First-principles data

| Crystal | Space group | Method | Remark | r2SCAN activation energy for NH3 dissociation from the gas phase [eV] |
|---|---|---|---|---|
| TiNbAl6 (112) surface | P4/mmm | r2SCAN | on (112), with the saddle 0.06 eV below the gas | 0.00 |